Crystal & Space group & Functional & Result \\
\hline
cubic perovskite KMgF3 & - & PBEsol+D3(BJ) & unit cell volume (Z = 1) 61.85 Å³ \\
MgCo6Ge2Si4 & P6/mmm, #191 & GGA-PBEsol & volume of the conventional unit cell 154.7 Å³; number of formula units Z 1; volume per atom 11.90 Å³ \\
Sc2TcO5 & C2/m & r²SCAN & unit cell volume 374.7 Å³; number of formula units Z 4; volume per atom 11.71 Å³ \\
Mg4SnSiO8 & F-43m, #216 & GGA-PBEsol & unit-cell volume 584.0 Å³; number of atoms in the cell 56; volume per atom 10.43 Å³ \\
HgCd7Te8 & F-43m, #216 & r2SCAN+rVV10 & unit-cell volume 2216 Å³; number of formula units Z 4 \\
Ag7Al2 & P-3m1, #164 & r²SCAN & volume of the unit cell 151.0 Å³; number of atoms in the cell 9 \\
BaVNiP2 & I-4m2 & LDA & volume of the conventional unit cell (10 atoms) 182.6 Å³ \\
Sc2Au4Cd3 & P-3m1 & PET-MAD-S 1.6 (machine-learned potential) & unit cell volume (Z = 1) 174.1 Å³ \\
Sr2FeTcO6 & I4/m, #87 & r2SCAN+U & unit-cell volume 242.6 Å³; number of formula units Z 2 \\
As4Te3S3 & Cm, #8 & rev-vdW-DF2 & unit cell volume 500.8 Å³; number of formula units Z 2 \\
La7PdBr12 & R-3, #148 & r2SCAN+rVV10 & cell volume V (hexagonal axes, 60 atoms) 2078 Å³; volume per atom 34.64 Å³ \\
Pb4SnSeTe2S2 & Imm2 & PET-MAD-S 1.6 (machine-learned potential) & volume of the unit cell 606.2 Å³; number of atoms in the cell 20 \\
In2Te3 & Cc & AM05 & cell volume V (20 atoms) 732.2 Å³ \\
Bi2Se & P-3m1, #164 & GFN1-xTB (tight binding) & conventional cell volume (9 atoms) 259.1 Å³; volume per atom 28.79 Å³ \\
Cu2V2O7 & Fdd2, #43 & r²SCAN & unit cell volume 1124 Å³; number of atoms in the cell 88 \\
YIn2N3 & P-3m1, #164 & PET-OMAD-S (machine-learned potential) & unit cell volume (Z = 1) 78.73 Å³ \\